rVV10 gives a two-dimensional crystal of Ni5Se2Sn (I4/mmm) (layer number N = 1) a cleavage energy Ecl of 0.56 J m-2. r2SCAN+rVV10 predicts that a two-dimensional crystal of B2F2O3Sn (P31m) (layer count 3) has a cleavage energy Ecl of 2.53 J m-2.